{"compound": "tetragonal CsK₂CrO₄", "space_group": "I4̄2m", "method": "r²SCAN+U", "Bader partial charge averaged over Cs sites [e]": 0.85, "Bader partial charge averaged over K sites [e]": 0.85, "Bader partial charge averaged over Cr sites [e]": 2.07, "Bader partial charge averaged over O sites [e]": -1.16}
{"compound": "F-43m CdS(100) on I-4 InPS4(100)", "method": "r²SCAN+rVV10", "work of separation [J/m^2]": 0.59, "minimum interfacial distance [Å]": 2.10, "interface dipole [eV]": 0.00}
{"compound": "NaY2OsO6", "space_group": "P21/c", "method": "r2SCAN", "DOS effective mass md* of the conduction band [m_e]": 6.9, "conduction-band effective DOS at 300 K [per cm³]": 4.5e+20, "separation between the lowest conduction band and the next one of the same spin [eV]": 0.08, "mh* [m_e]": 5.2, "m*_DOS,h [m_e]": 5.8, "effective density of states for holes at T = 300 K [per cm³]": 3.5e+20}
{"compound": "tetragonal LaPdPtSi", "space_group": "P4/nmm", "method": "r2SCAN", "ε″ (interband, 0.5 eV)": 50, "ε″ (interband, 0.75 eV)": 20, "ε″ (interband, 1 eV)": 14, "ε″ (interband, 1.25 eV)": 14, "ε″ (interband, 1.5 eV)": 13, "ε″ (interband, 2 eV)": 15}
{"compound": "monoclinic Mg₂Si₂AsP₃", "space_group": "C2", "system": "P vacancy, site 4c at 0.25 0.26 0.71, in the growth that favours it most", "method": "r²SCAN with HSE06 band edges", "remark": "further charges may be stable", "formation energy at the VBM for charge state +3 [eV]": 1.26, "formation energy at the VBM for charge state +2 [eV]": 1.49, "formation energy at the VBM for charge state +1 [eV]": 1.73, "formation energy at the VBM for charge state 0 [eV]": 2.76, "formation energy at the VBM for charge state -1 [eV]": 4.15}
{"compound": "pinchite (Hg₅O₄Cl₂)", "system": "(010)-oriented surface, top layer half a plane of Hg, then Cl", "method": "r2SCAN", "energy of occupied surface states above the valence band maximum [eV]": 0.22, "scalar surface stress ½ Tr f (positive if tensile) [N/m]": -0.6}
{"compound": "ScGaTiO5", "space_group": "P21/c", "method": "r²SCAN+U", "mass density [g/cm3]": 4.58}
{"compound": "C10H9ClO3", "space_group": "P-1", "method": "r²SCAN+rVV10 shifted to the HSE06 gap", "refractive index n at 47° from [100] (λ = 589 nm)": 1.57, "refractive index at 589 nm at 36° to the c axis": 1.94, "real part of the refractive index at 589 nm with the electric field 39° off the b axis": 2.36}